First-principles data

crystal	space group	method	density of states within about 0.4 eV of the Fermi energy [states/eV per atom]
ZrNiGe2	P4/nmm, No. 129	SG4	0.653